First-principles data

Nb5N6 in P63/mcm by r²SCAN -> conventional cell volume (Z = 2) 244.5 Å³, volume per atom 11.12 Å³
Ag2Hg2Cl3Br in Pmm2 by GGA-PBE -> volume of the unit cell (8 atoms) 218.1 Å³, volume per atom 27.27 Å³
DyCu2Si2 in I4/mmm by r²SCAN -> unit cell volume (10 atoms) 154.8 Å³
Hf3Pt2NiSi3 in P3m1 by GGA-PBEsol -> unit cell volume 157.1 Å³, number of atoms in the cell 9
Pr2NiO4 in P42/ncm by r2SCAN+U -> unit cell volume (Z = 4) 374.9 Å³
K3GdF6 in P21/m by r2SCAN+rVV10 -> unit cell volume (20 atoms) 316.2 Å³
InAlBSb3 in Pmn21 by r²SCAN -> volume of the conventional unit cell (Z = 2) 322.9 Å³
Sc2GaO3(BO3) in C2/m by GGA-PBEsol -> volume of the conventional unit cell (Z = 4) 445.2 Å³, volume per atom 11.13 Å³
CCl3F in Pbca by r2SCAN+rVV10 -> cell volume (40 atoms) 850.0 Å³
In4Al2B2Sb3As5 in Amm2 by DFT-LDA -> volume of the unit cell 766.2 Å³, number of formula units Z 2, volume per atom 23.94 Å³
Nb2CoCuSn2 in P3m1 by PET-OMat-S (machine-learned potential) -> volume of the conventional unit cell (Z = 1) 103.5 Å³, volume per atom 17.25 Å³
Cu2Hf3Zr in Cm by GGA-PBEsol -> volume of the unit cell 220.4 Å³, number of formula units Z 2
Bi25BO40 in P23 by r²SCAN -> conventional cell volume 1055 Å³, number of formula units Z 1, volume per atom 15.98 Å³
La3SbO3F3 in R-3m by r2SCAN+D4 -> unit-cell volume (hexagonal axes) 1063 Å³, number of atoms in the cell 60
Sr2TeI2 in R-3m by optB88-vdW -> volume of the conventional unit cell (hexagonal axes) 636.2 Å³, number of atoms in the cell 15
In3TeSeS2 in P1 by r²SCAN -> unit cell volume (7 atoms) 177.6 Å³
TiRhCoAl in P4mm by GGA-PBEsol -> cell volume (4 atoms) 51.76 Å³, volume per atom 12.94 Å³
Ca3Ag2Zn7 in R-3m by GGA-PBEsol -> cell volume V (hexagonal axes) 665.1 Å³, number of atoms in the cell 36, volume per atom 18.48 Å³
CuScAs2O7 in C2 by r²SCAN -> cell volume V 277.9 Å³, number of formula units Z 2, volume per atom 12.63 Å³
CsPbBrCl2 in P4/mmm by GGA-PBEsol -> unit cell volume 186.3 Å³, number of atoms in the cell 5
ZrCuGa2 in P4/nmm by r²SCAN -> cell volume V 132.2 Å³, number of atoms in the cell 8, volume per atom 16.53 Å³
SnPb3Te4 in Pm-3m by PET-OMAD-S (machine-learned potential) -> unit-cell volume (8 atoms) 263.0 Å³, volume per atom 32.88 Å³
Zn5O4 in P3m1 by r²SCAN -> cell volume (72 atoms) 889.2 Å³
stibiocolumbite (NbSbO4) by HSEsol -> cell volume 316.8 Å³, number of atoms in the cell 24
Pt3HgIn2 in P4/mmm by r²SCAN -> cell volume (6 atoms) 106.7 Å³
BaCuPTe4 in I-4 by r2SCAN0 -> unit-cell volume 516.3 Å³, number of atoms in the cell 14
AuAg2Sn in P4/mmm by HSE -> cell volume (Z = 1) 76.51 Å³, volume per atom 19.13 Å³
BaGa2Se2Te2 in Cccm by WC -> unit cell volume 884.7 Å³, number of atoms in the cell 28, volume per atom 31.60 Å³
MnPtO4 in I41md by SevenNet-l3i5 (machine-learned potential) (remark: not the ground state) -> unit cell volume 255.6 Å³, number of formula units Z 4, volume per atom 10.65 Å³
NbSiC2 in R3m by GGA-PBEsol -> volume of the conventional unit cell (hexagonal axes) 147.3 Å³, number of formula units Z 3
beta-gold monoselenide in C2/m by rVV10 -> unit-cell volume (Z = 4) 194.6 Å³
NiCoAl2 in R3m by EAM (force field) (remark: doubtful: it relaxed to a cell whose proportions differ from the given one's by over 8%) -> cell volume V (hexagonal axes, 12 atoms) 163.9 Å³